r²SCAN with HSE06 band edges gives N replacing S in CuZn₂AlS₄ (I4̄2m) (remark: further charges may be stable) a unpaired electrons (charge 0) of 1 and a unpaired electrons (charge -1) of 0.00.
r²SCAN+rVV10 with HSE06 band edges gives Li in an interstitial position in palladium(II) nitrate (Pd(NO₃)₂) (P2₁/c) (remark: further charges may be stable) a unpaired electrons (charge +1) of 0.00 and a unpaired electrons (charge 0) of 1.